Mo2O5 in I-4, (110) surface; RPBE; adsorption energy of N by RPBE: -0.17 eV
NdPaC2 in R-3m, (10-14) surface; RPBE; adsorption energy of N by RPBE: -1.06 eV
As2Th(210) slab in Pnma, No. 62; RPBE; adsorption energy of N by RPBE: 0.31 eV